First-principles data

* B6LaTcV (space group Imm2): PBEsol, quasi-harmonic to first order, at constant pressure C_p at 300 K (PBEsol) 153.9 J/(mol K)
* ReB6 (space group P-6m2): PBEsol, quasi-harmonic to first order, at constant pressure C_p at 300 K (PBEsol) 103.6 J/(mol K)
* tetragonal OPd (space group P4_2/mmc): PBEsol, quasi-harmonic to first order, at constant pressure C_p at 300 K (PBEsol) 39.2 J/(mol K) [experiment: heat capacity = 31.4 J/(mol K) (298 K)]
* NaRhS2 (space group R-3m): PBEsol, quasi-harmonic to first order, at constant pressure, with the electrons' part, if any C_p at 300 K (PBEsol) 91.2 J/(mol K)